Be1 K2 S4 Sn1 [No. 121] by r2SCAN+rVV10 → net magnetization 0.00 μB/atom
PtNi3GeSi3 [Pm] by DFT-PBE → formation enthalpy -0.46 eV/atom
C1 Ca1 N2 [No. 166], (0001) in-plane biaxial strain of -0.75% by WC → lowest Γ-point phonon frequency excluding acoustic modes (imaginary reported as negative) 258.2 cm-1
B6 Hf2 V1 [No. 166] by TPSS → density of states within about 0.4 eV of the Fermi energy 0.252 states/eV per atom
Ga1 Mo1 O3 [No. 148] by r2SCAN+U+rVV10 → net magnetization 0.00 μB/atom
B4 Ba1 O7 [No. 13] by DFT-r2SCAN → density 3.22 g/cc, E_coh 6.62 eV/atom; vs experiment: B4 Ba1 O7 (monoclinic, P21/c): density 3.57 g/cm³ (single crystal)
N2 Sc1 Zr1 [No. 166] by anisotropic Eliashberg theory in PBEsol → critical temperature within the anisotropic Migdal–Eliashberg formalism 2.1 K
fcc Ca [No. 225], (111) in-plane biaxial strain of +2% by PBE+D4 (remark: doubtful) → unscreened plasma energy averaged over polarisation directions 3.994 eV, ħω_p,ab 4.129 eV
Cu1 Mn1 Na1 Te2 [No. 156] by DFT-HSE06 → calculated E_g (direct) 1.99 eV
Al1 Ga2 Sb3(11-20) [No. 156], 4.3 Å slab by PBEsol+D3(BJ) → calculated band gap E_g 1.21 eV
ordered AlSb0.25As0.75 [No. 121] by r2SCAN+D3(BJ) → harmonic mean of the directional hole effective masses 0.251 m0
half-Heusler LiZnAs [No. 216], (001) in-plane biaxial strain of -1% by DFT-PBEsol → calculated band gap E_g 0.71 eV; vs experiment: unstrained LiZnAs (F-43m): band gap 1.5 eV (direct)
B2 AuZn(221) [No. 221] by DFT-r2SCAN → surface energy γ 0.93 J m⁻²
Bi1 K1 Na2 [No. 225] by HSE06, on the structure from r2SCAN+rVV10 → high-frequency dielectric constant (HSE06) 9.30
Li1 N1 Sn1 [No. 166] by DFT-HSE06 → calculated band gap E_g 1.52 eV
Li2AuBi2 [I41/amd] by r2SCAN+rVV10 → net magnetization 0.00 μB/atom
Pd1 Sn1 Zr1 [No. 216] by DFT-r2SCAN → density 8.17 g/cc, energy relative to competing phases -165 meV atom⁻¹, E_coh 5.19 eV/atom; vs experiment: density 8.32 g/cm³ (AgAsMg type, powder, X-ray density)
Ba2LaNbO6 [C2/m] by DFT-HSE06 → calculated band gap E_g 4.62 eV
Mg1 O6 Ra2 W1 [No. 225] by DFT-r2SCAN → density 8.97 g/cc, energy relative to competing phases -24 meV atom⁻¹, E_coh 5.87 eV/atom
F6 Li3 Mo1 [No. 155] by r2SCAN+U → density 3.56 g/cc, energy relative to competing phases 109 meV atom⁻¹
ordered Li3OCl0.5Br0.5 [No. 123], uniaxial strain ε = +2.4% along [001] by DFT (LDA) → volume per atom 11.6 Å³ per atom
half-Heusler LiZnP by LDA (VWN) → electron effective mass 0.32 m0
half-Heusler LiMgAs by DFT-PBEsol → density 3.03 g/cc
Al1 Ir1 Si1 [No. 216] by DFT-PBEsol → formation enthalpy -0.62 eV/atom
Co3 O4 Zn1 [No. 186] by r2SCAN+U → net magnetization 0.00 μB/atom
Mn1 O4 Se1 [No. 63] by r2SCAN+rVV10 → net magnetization 0.00 μB/atom
Cr1 Ga1 Ni1 V1 [No. 216] by DFT-r2SCAN → modulus of rigidity (G) 73 GPa, Young's modulus E 188 GPa
Cl6 Na3 Tb1 [No. 14] by r2SCAN+rVV10 → formation enthalpy -2.37 eV/atom
Rb2CoPdF6 [P4/mmm], transition: Néel by PBE+U linear response → Weiss constant θ from linear-response J_ij -393 K, linear-response magnon bandwidth W 193 meV, magnon velocity from linear response 32.2 km/s
Er2 In3 O9 Tl1 [No. 185], temperature: 300 by DFT-r2SCAN → lattice thermal conductivity along the most conductive direction at room temperature (BTE, r2SCAN) 3.99 W/(m·K), Tr(κ_L)/3 of the isotopically pure material at room temperature (BTE, r2SCAN functional) 3.40 W/(m·K), four-phonon scattering fraction for heat-carrying modes at room temperature from the Boltzmann transport equation with r2SCAN 10 %, mean free path above which phonons carry half of the heat at room temperature (Boltzmann transport, r²SCAN) 40.2 nm
S3 Sb1 Tl3 [No. 160] by r2SCAN with spin-orbit coupling → CB-edge spin splitting Δ_c from r2SCAN 22 meV, VB-edge spin splitting Δ_v from r2SCAN 18 meV, r2SCAN VBM valley splitting 18 meV
Cu1 Ir3 [No. 221] by DFT-PBEsol → volume per atom 13.6 Å³ per atom